Simulation summary

Crystal; Symmetry; System; Functional; ΔE_Q(Au) [mm/s]
Co5AuS8; F-43m; 197Au Mössbauer spectroscopy; r2SCAN; 0.00
YNi4Au; F-43m; 197Au Mössbauer spectroscopy; r2SCAN; 0.00
RhPdAuSn; F-43m; 197Au Mössbauer spectroscopy; r2SCAN; 0.00